compound & symmetry & case & theory & result \\
\hline
tetragonal BZO & I4/mcm & V$_{\mathrm{Ba}}$[0], Ba-rich chemical potentials & r²SCAN & unrelaxed defect formation energy 10.43 eV; ΔM$_{tot}$ 1.9 μ_B \\
RbNaUCl$_{6}$ (rubidium sodium uranium chloride) & P-31c & - & r2SCAN+U & site-projected magnetic moment of U 1.89 μ_B \\
rhombohedral FeO$_{6}$ScSr$_{3}$ & R$\bar{3}$c & - & r2SCAN+U and HSE06 & band center of the strongest IR absorption 249 cm⁻¹; highest infrared intensity among the vibrational modes 3571 km/mol; ΣI_IR 8602 km/mol; frequency of the highest polar LO mode 611 cm⁻¹ \\
rhombohedral Fe$_{9}$Hf$_{2}$Th & R3m & (0001)-oriented surface & r²SCAN & surface energy σ 1.65 J/m² \\
Bi10O12(SeO4)3 & C2 & N on O's site, site 4c at 0.17 0.74 0.97 & r2SCAN with HSE06 band edges & charge-state transition level (+/0) referenced to the VBM 1.11 eV; donor ionization energy (+/0) 2.80 eV; acceptor ionization energy (0/-) 1.23 eV; charge-state transition level (0/-) under the CBM 2.68 eV \\
1T-vanadium diselenide & P$\bar{3}$m1 & ε_[0001] = +2%, uniaxial & r2SCAN+D3(BJ) & mean atomic volume 20.6 A^3/atom \\
cubic ThTl$_{3}$ & Pm$\bar{3}$m & - & r²SCAN & optical absorption per unit volume of a small spherical particle in water between 400 and 700 nm 19 μm²/μm³; optical absorption per unit volume of a small spherical particle in water between 700 and 1350 nm 3.5 μm²/μm³ \\
Cu2BeSiS4 & I-42m & holes & r2SCAN with spin–orbit coupling & peak τ-scaled power factor σS²/τ at 300 K under the constraint abs(S) ≥ 100 μV K⁻¹ 9.7 ×10¹⁰ W/(m K² s) \\
cubic Fe$_{4}$HfPt & F$\bar{4}$3m & - & r²SCAN & site-projected magnetic moment of Hf -0.43 μ_B; site-projected magnetic moment of Fe 2.63 μ_B; site-projected magnetic moment of Pt 0.33 μ_B \\
orthorhombic aluminium niobate & Cmmm & - & MN12-SX & calculated band gap 3.24 eV \\
wurtzite-derived Mg$_{2}$N$_{3}$P & - & temperature: 300, grain: 20 & PBEsol & lattice thermal conductivity κ$_{l}$ parallel to c at T = 300 K from Boltzmann transport calculations with the PBEsol functional 29.59 W/(m K) \\
monoclinic C$_{5}$H$_{12}$ClGaO & P2$_{1}$/c & - & r2SCAN+rVV10 & effective hole mass along a direction tilted 14° from the c axis 0.81 m_e; hole effective mass at 14° from the normal to the bc plane 4.2 m_e \\